| Crystal | Space group | Functional | Result |
|---|---|---|---|
| TaNb4CN4 | P3m1 | PET-OMAD-S (machine-learned potential) | volume of the unit cell (10 atoms) 107.8 Å³ |
| Sr2CuScO3Se | P4/nmm | DFT (r2SCAN) | volume of the conventional unit cell 260.3 Å³; number of atoms in the cell 16; volume per atom 16.27 Å³ |
| NbReMo2S8 | P-6m2 | rVV10 | unit cell volume 226.9 Å³; number of formula units Z 1; volume per atom 18.91 Å³ |
| MnZn2S3 | I-4m2 | MACE-MPA-0 (machine-learned potential) | volume of the unit cell 248.9 Å³; number of formula units Z 2 |